[GGA-PBE] tetragonal rubidium thallium fluoride (RbTlF4) (I4_1/amd): D_calc = 6.01 g/cm^3, E_compound − E_competing phases = 131 meV atom⁻¹, atomization energy per atom = 3.29 eV per atom; vs observed: RbTlF4 (Pca21): density = 5.77 g/cm³ (measured density)